| Crystal | Space group | Functional | Result |
|---|---|---|---|
| Ir$_{4}$NiLa$_{2}$Si$_{3}$ | P-4m2 | r2SCAN | energy above the ground-state hull 54 meV/atom; cohesive energy 6.45 eV/atom; N(E$_{F}$) 0.50 per eV per atom; bare Sommerfeld coefficient 11.7 mJ/(mol K²); theoretical density 11.32 g/cc; spin-orbit-corrected formation energy per atom -0.942 eV/atom |
| HfTiMoPt | P4mm | PBEsol+DMFT | γ$_{el}$ 6.800 mJ/(mol K²) |